Calculated properties

| Formula | Symmetry | Case | Theory | Remark | Static dielectric constant | experiment |
|---|---|---|---|---|---|---|
| CuSO4 | Pnma | - | PBE0 | - | 7.6 | static permittivity = 10.3 (293 K, anhydrous) |
| tetragonal barium hafnium sulfide (Ba2HfS4) | I4/mmm | biaxially strained by -2.25% in the (001) plane | r2SCAN | doubtful | 26.8 | - |